DFT results

When tungsten tetrachloride (C2/m) is calculated with revPBE+D3, the total spin moment per formula unit is 0.00 μB.

We ran HSE06 on AgCo₄Ni₃ (P3m1) (remark: doubtful: the cell isn't fully relaxed; another spin order may be lower) and found that its total spin moment per formula unit is 10.85 μB.

When Y₉HgTaW₅O₃₂ (P2) is calculated with PBEsol, the total spin moment per formula unit is 0.00 μB.

We ran PBEsol+SOC on CrTe₃Se₈ (P3̄m1) (remark: another spin order may be lower) and found that its total spin moment per formula unit is 1.99 μB.

When Heusler Co₂MnGa (Fm3̄m) is calculated with LDA, the total spin moment per formula unit is 4.04 μB.

We ran r2SCAN on Pd₂Pb (Pnma) and found that its total spin moment per formula unit is 0.00 μB.

When NaLiCl₂ (R3̄m) is calculated with r2SCAN, the total spin moment per formula unit is 0.00 μB.

When Sr2NbRuO6 (I4/m) is calculated with PBE, the total spin moment per formula unit is 0.94 μB.

We ran r²SCAN+rVV10 on NaGd₄As₃S₂ (R3̄m) (remark: the magnetic order is undecided) and found that its total spin moment per formula unit is 14.0 μB.

We ran r²SCAN+rVV10 on NaAu₂Sb₂ (C2/m) and found that its total spin moment per formula unit is 0.00 μB.

We ran HSE06 on Mg₂In₂O₅ (Cmcm) and found that its total spin moment per formula unit is 0.00 μB.

We ran HSE06 on FeCo₃Pd₂ (P3̄m1) (remark: another spin order may be lower) and found that its total spin moment per formula unit is 9.67 μB.

We ran PBEsol on ZrMoNi₂Ge₄ (P4mm) and found that its total spin moment per formula unit is 0.18 μB.

When Sc3MnNi8 (R3m) is calculated with r2SCAN, the total spin moment per formula unit is 5.41 μB.

When rocksalt barium oxide (Fm3̄m) is calculated with r²SCAN+rVV10, the total spin moment per formula unit is 0.00 μB.

When Mn₂BiI (P3m1) is calculated with PBE+U, the total spin moment per formula unit is 0.00 μB.

We ran vdW-DF-C09 on PdNi₅ (P6̄m2) (remark: another spin order may be lower) and found that its total spin moment per formula unit is 3.48 μB.

We ran PBE on Fe₅Hg₃Ge₂ (Cmcm) (remark: another spin order may be lower) and found that its total spin moment per formula unit is 11.58 μB.

We ran HSEsol on KMgP (P4̄3m) and found that its total spin moment per formula unit is 0.00 μB.

When TiInB (Cmcm) is calculated with r2SCAN, the total spin moment per formula unit is 0.00 μB.

We ran r²SCAN+D4 on Zn₂TeCl₂ (I4̄m2) and found that its total spin moment per formula unit is 0.00 μB.

We ran r2SCAN on LaNi₃In₂ (P6/mmm) and found that its total spin moment per formula unit is 0.00 μB.

When Nb₄NiGe (P4/mcc) is calculated with r2SCAN, the total spin moment per formula unit is 0.00 μB.

We ran r2SCAN on GdNi₂Sn₂ (P4/nmm) and found that its total spin moment per formula unit is 0.00 μB.